Simulation summary

- tetragonal Lu₅Se₄O in I4/mmm: DFT-PBEsol formation energy -1.8 eV per atom
- monoclinic SrLaMgRuO₆ in Pc: DFT-r2SCAN formation energy -2.7 eV per atom
- CoPt3 in P4/nmm: DFT-PBEsol formation energy 0.0 eV per atom
- Hf3V2C2 in I4/mmm: DFT-r2SCAN formation energy -0.6 eV per atom
- Y5SnTe4 in I4/m: r²SCAN+rVV10 formation energy -1.5 eV per atom
- hexagonal Y₃Pt₂Ag₃ in P6̄2m: DFT-r2SCAN formation energy -0.8 eV per atom
- cubic Ba₄TiNb₃O₁₂ in Im3̄m: r²SCAN+U formation energy -3.3 eV per atom
- Nb3Te4 in C2/m: DFT-r2SCAN formation energy -0.5 eV per atom